Ag4As2O5 (Pnna) by DFT-r2SCAN -> cell volume V 689.9 Å³, number of formula units Z 4, volume per atom 15.68 Å³
Al3Sb2As (P3m1) by PET-MAD-S 1.6 (machine-learned potential) -> cell volume V (6 atoms) 163.7 Å³
TlPdCrF6 (F-43m) by r²SCAN+U -> cell volume V 551.9 Å³, number of atoms in the cell 36
PbMoCSn (Pmm2) by DFT-PBEsol -> cell volume V 83.64 Å³, number of formula units Z 1